Simulation summary

- N1 Ta1 Ti1 (P3m1, no. 156): PBEsol+SOC a-axis resistivity at room temperature 28 μΩ-cm, ρc(300 K) 17 μΩ-cm
- CsNaPdH2 (I4mm), -0.75% biaxial strain in the (001) plane: HSE12s theoretical minimum direct band gap 1.589 eV
- Y2ZrIn (P4/mmm): r²SCAN L* (CIELAB colour) 79, a* value 0.00, CIELAB yellow-blue coordinate b* 9, colour coordinate C* (CIELAB) 9
- Ti8FeRh3 (P4/mmm): r²SCAN ⟨μ_spin(Fe)⟩ within atomic spheres 0.73 μB